Simulation summary

P63mc GaN(11-20) on R-3c LaAlO3(01-12) was studied in r2SCAN+rVV10, where its minimum distance across the interface d_min equals 1.88 Å. a film of tetragonal ditantalum silicide (101) on monoclinic magnesium tungstate (010) was studied in r2SCAN+rVV10, where its minimum distance across the interface d_min equals 2.04 Å and its dipole potential step across the interface equals 0.521 eV. Within r2SCAN+rVV10, a film of orthorhombic disilicon dinitride oxide (100) on monoclinic SrGa4O7 (100) is found to have a minimum distance across the interface d_min of 1.65 Å. a film of cubic SrTl (110) on tetragonal bismuth oxybromide (001) was studied in r2SCAN+rVV10, where its minimum distance across the interface d_min equals 3.22 Å. Within r2SCAN+rVV10, P-3m1 HfTe2(0001) on Pnma SnSe(100) is found to have a minimum distance across the interface d_min of 3.48 Å and a dipole potential step across the interface of 0.29 eV. Within r2SCAN+rVV10, Fm-3m Ir2P(111) on R-3m NaHF2(01-12) is found to have a minimum distance across the interface d_min of 2.53 Å and a dipole potential step across the interface of 0.723 eV. Within r2SCAN+rVV10, a film of hexagonal cobalt (0001) on trigonal CaO2H2 (0001) is found to have a minimum distance across the interface d_min of 2.38 Å and a dipole potential step across the interface of 1.16 eV. Within r2SCAN+rVV10, a film of hexagonal Sc5Si3 (10-10) on cubic potassium tantalate (110) is found to have a minimum distance across the interface d_min of 2.03 Å and a dipole potential step across the interface of -0.862 eV. P3121 GeO2(10-10) on Fdd2 PdF4(100) was studied in r2SCAN+rVV10, where its minimum distance across the interface d_min equals 1.70 Å. Within r2SCAN+rVV10, a film of tetragonal tantalum dioxide (110) on hexagonal sodium antimonide (0001) is found to have a minimum distance across the interface d_min of 2.25 Å and a dipole potential step across the interface of 1.44 eV. a film of cubic aluminum (100) on triclinic HZO (110) [baddeleyite (110)], lattice match 4 was studied in r2SCAN+rVV10, where its minimum distance across the interface d_min equals 1.82 Å and its dipole potential step across the interface equals 1.59 eV. Within r2SCAN+rVV10, a film of tetragonal CuPN2 (100) on cubic carbon (111) is found to have a minimum distance across the interface d_min of 1.50 Å. a film of hexagonal Ti2AlN (0001) on tetragonal magnesium antimonate (101) was studied in r2SCAN+rVV10, where its minimum distance across the interface d_min equals 1.90 Å and its dipole potential step across the interface equals -0.23 eV. Within r2SCAN+rVV10, a film of cubic diiridium phosphide (110) on cubic ruthenium monosilicide (110) is found to have a minimum distance across the interface d_min of 2.27 Å and a dipole potential step across the interface of -0.10 eV. a film of monoclinic tantalum trisulfide (10-1) on tetragonal magnesium fluoride (110) was studied in r2SCAN+rVV10, where its minimum distance across the interface d_min equals 2.79 Å and its dipole potential step across the interface equals 0.12 eV. a film of hexagonal hafnium diboride (11-20) on hexagonal aluminum nitride (11-20), lattice match 3 was studied in r2SCAN+rVV10, where its minimum distance across the interface d_min equals 1.67 Å and its dipole potential step across the interface equals 1.72 eV. Within r2SCAN+rVV10, Fm-3m Co2FeAl(110) on P43212 Cu2S(100) is found to have a minimum distance across the interface d_min of 2.15 Å and a dipole potential step across the interface of -0.42 eV. Fm-3m YB12(111) on P63/mmc V2AlC(0001) was studied in r2SCAN+rVV10, where its minimum distance across the interface d_min equals 2.06 Å. Within r2SCAN+rVV10, a film of silica (001) (P41212) on orthorhombic Ba3GeO (010) is found to have a minimum distance across the interface d_min of 1.58 Å. P3121 Te(10-10) on Fd-3m Si(100) was studied in r2SCAN+rVV10, where its minimum distance across the interface d_min equals 2.52 Å and its dipole potential step across the interface equals -0.23 eV.